Computed values

crystal	symmetry	system	theory	remark	result
Pd9Cd2In	P-3m1	-	PET-MAD-S 1.6 (machine-learned potential)	-	bulk modulus K 140 GPa
orthorhombic Ti2CaSrO6	Pmc21	-	r²SCAN	-	E_form -3.4 eV per atom
monoclinic MnCuS4	P21/c	double counting: fixed, bands: r2scan, kelvin: 600	r2SCAN+DMFT at 600 K with a fixed double counting	-	magnetic-ion contribution to the states at the poorer edge of the DMFT gap (0 if there is no gap or a wide band sets it) 0.00 %; mean long-time local moment on manganese in dynamical mean-field theory 3.48 μB
tetragonal CuSiP2	I-42d	[100] axis strained uniaxially by -1.2%	SG4	-	N(E) within ~0.2 eV of EF 0.519 states/eV per atom; strain energy Es -0.290 meV/atom; uniaxial stress (tension positive) 0.328 GPa
monoclinic TiCeNa2Cl8	P2/m	-	r2SCAN+U+rVV10 shifted to the HSE06 gap	-	direct absorption onset at α = 1 μm⁻¹ 4.53 eV; theoretical excess of the optical onset over the energy gap 1.51 eV; direct absorption onset at α = 10 μm⁻¹ 5.87 eV; α at 589 nm (direct transitions only) 0.00 per μm; ideal PCE at 0.5 μm absorber thickness (direct transitions only) 0.6 %
monoclinic RbSbSiS4	P21/m	-	r2SCAN+rVV10 shifted to the HSE06 gap	-	theoretical excess of the optical onset over the energy gap 0.19 eV; direct absorption onset at α = 10 μm⁻¹ 3.10 eV; α at 589 nm (direct transitions only) 0.00 per μm; ideal PCE at 0.5 μm absorber thickness (direct transitions only) 7.4 %
Cd3Mg3S2Se4	P3m1	-	PET-OMat-S (machine-learned potential)	without LO-TO splitting	highest-frequency Γ mode without LO–TO splitting 350 cm⁻¹
MgMn3C	P4mm	-	r²SCAN	-	largest sphere-integrated spin magnetisation 3.26 μB